Crystal; Space group; System; Method; Remark; Magnetization M [Bohr magnetons per atom]
V₂CrTe₄; Cm, monoclinic; -; r²SCAN+rVV10; -; 1.15
Sr2RhC2; P-3m1; -; DFT (r2SCAN); -; 0.03
MoO₂; Fm-3m, cubic; (110) surface, 8.7 Å film; DFT (r2SCAN); doubtful: two programs disagree under PBEsol; 0.67
PuIn₂TlI₆; R3, rhombohedral; -; r²SCAN+rVV10; -; 0.50
InOsO₄; P2₁/c, monoclinic; -; hybrid DFT (HSE06); doubtful: the run may have ended in a false, metastable or unconverged electronic or spin state; 0.17
InP₂S₆; R3, rhombohedral; -; r²SCAN+rVV10; -; 0.10
In₄K; I4/mmm, tetragonal; -; r²SCAN+rVV10; -; 0.00
TiAlSc₁₆Fe₃Cu₁₅O₃₈N; P3, trigonal; -; r²SCAN+U; the magnetic order is undecided; 0.07
GaFe₂Sc₈; C2/m, monoclinic; -; DFT (r2SCAN); -; 0.00
Mn₃TaGe₂C₂; P3m1, trigonal; -; BEEF-vdW; -; 0.70
Ti6PtZn; Pm-3; -; DFT (r2SCAN); -; 0.00
Al₂Mn₂YC; P4/mmm, tetragonal; -; hybrid DFT (HSE06); doubtful: the cell isn't fully relaxed; 0.89